Simulation summary

At the r2SCAN level, rhombohedral dichromium triselenide(11-26) (terminated by 3 Se over Cr) shows a surface energy of 0.62 J/m². At the r2SCAN level, Sr on Hf's site in HfZrO4 (Pc) (an ordered alloy) (remark: the host may rearrange around Sr_Hf(+2); the host may rearrange around Sr_Hf(+1)) shows a transition level above valence band (+2/+1) of 0.00 eV. At the r2SCAN level, NiCoTiHf (F-43m) shows a site moments (Hf) of 0.16 μB, a site moments (Ti) of 0.48 μB, a site moments (Co) of -1.43 μB and a site moments (Ni) of 0.42 μB. At the r2SCAN level, Ga4Cu2Mg (C2/m) shows an interband ε2 (0.5 eV) of 84, an interband ε2 (0.75 eV) of 67, an interband ε2 (1 eV) of 57, an interband ε2 (1.25 eV) of 52, an interband ε2 (1.5 eV) of 45 and an interband ε2 (2 eV) of 33. According to r2SCAN, chalcopyrite LiInTe2 (I-42d) has an elastic constant C33 of 38.89 GPa, an elastic constant C44 of 17.16 GPa, a Poisson's ratio (Hill average) of 0.304, a longitudinal speed of sound in a polycrystal of 2.986 km/s, a transverse speed of sound in a polycrystal of 1.586 km/s and an elastic Debye temperature of 163.8 K. At the r2SCAN level, InSiAsO6 (P-31c) (temperature: 300) shows a lattice thermal conductivity in its best direction at 300 K by the Boltzmann equation in r2SCAN of 21.88 W/(m K), a mean lattice thermal conductivity with one isotope of each element at 300 K by the Boltzmann equation in r2SCAN of 20.30 W/(m K), a share of the heat-carrying phonons' scattering that is by four-phonon collisions at 300 K by the Boltzmann equation in r2SCAN of 3.8 %, a free path beyond which half of the heat is carried at 300 K by the Boltzmann equation in r2SCAN of 79.5 nm, a lattice thermal conductivity along a at 300 K by the Boltzmann equation in r2SCAN of 21.88 W/(m K) and a lattice thermal conductivity along b at 300 K by the Boltzmann equation in r2SCAN of 21.88 W/(m K). According to r²SCAN+rVV10, Cd3Cs2SiAs4 (C222) has a hole mass (along a) of 0.30 m_e, a hole mass (along c) of 0.34 m_e and a hole mass (along b) of 34 m_e. According to r²SCAN+U, Sr3CuNb2O9 (C2/m) has a largest spin moment within a sphere of 0.74 μB. According to HSE06, As on Te's site next to Cl on Te's site in zinc-blende CdTe (F-43m) (remark: the host may rearrange around As_Te–Cl_Te(+2)) has a net spin moment (charge +2) of 0 μB. According to r²SCAN+rVV10 with HSE06 band edges, neodymium substituting for strontium (Nd_Sr) in AlSr3As3 (Cmce) (16g site at (0.18, 0.19, 0.87), under growth conditions most favorable to the defect) (remark: further charges may be stable) has a formation energy with Fermi level in mid gap of 0.47 eV. According to PBEsol, WTa4(231) (I4/m) has a surface energy of 2.99 J/m². At the r²SCAN+rVV10 with HSE06 band edges level, Fe on Zn's site in Cd4ZnSe5 (R3m) shows a transition level above valence band (+1/0) of 0.62 eV and a transition level below conduction band (+1/0) of 0.95 eV. According to r²SCAN+rVV10 with HSE06 band edges, Pnma CaSnO3(001) on F-43m BeTe(110) has a valence offset (film less substrate) of -2.68 eV and a conduction offset (film less substrate) of -0.856 eV. According to HSE06, RbSnP2S7 (C2) has a sizes of the largest moments within atomic spheres (Sn) of 0.20 μB. According to vdW-DF-cx, ordered Ba0.5Sr0.5ZnO2 (Pmn2_1) has a mean electron mass of 0.31 electron masses. At the HSE06 level, PuFeAcO6 (P312) shows a sizes of the largest moments within atomic spheres (Fe) of 4.03 μB and a sizes of the largest moments within atomic spheres (Pu) of 2.15 μB.